Simulation summary

1. Y5BiSb4 in Immm: r2SCAN+rVV10 energy of formation -1.35 eV/atom
2. monoclinic Zn2(O2)F4 in Cm, no. 8: r2SCAN+rVV10 hole density of states mass 12 m_e, effective density of valence states at 300 K 1.1e+21 per cm³, distance to the next valence band of its spin 0.18 eV
3. SrMnSn in P4/nmm: r2SCAN rms displacement at 298 K (Sr, c) 0.110 Å, rms displacement at 298 K (Sr, perpendicular to c) 0.101 Å, rms displacement at 298 K (Mn, c) 0.098 Å, rms displacement at 298 K (Mn, perpendicular to c) 0.110 Å, rms displacement at 298 K (Sn, c) 0.107 Å, rms displacement at 298 K (Sn, perpendicular to c) 0.091 Å
4. 10H-zinc sulfide: r2SCAN density 4.13 g/cm³, energy above competing phases -599 meV/atom, cohesive energy 3.19 eV/atom; vs measured: ZnS (phase not stated): density = 4100 kg/m³ (Ag-activated scintillator), cohesive energy = 3.12 eV per atom (heats of formation)
5. monoclinic Zr2NiSn in P21/m, no. 11: r2SCAN volume 20.0 Å³/atom
6. rhombohedral SrPb2V2O8 in R-3m, no. 166: PBEsol energy of formation -2.27 eV/atom
7. hexagonal Nb2RuZn3 in P63/mmc, no. 194, 99Ru nuclear gamma resonance (NGR) spectrum: r2SCAN isomer shift against Ru metal (Ru) -0.09 mm/s, quadrupole coupling (Ru) 0.22 mm/s, field gradient Vzz (Ru) 2.82 ×10²¹ V/m², field gradient's asymmetry (Ru) 0.00
8. orthorhombic Cd2ZnTe2S in Cmc21, no. 36: r2SCAN+rVV10 net moment 0.00 μB/atom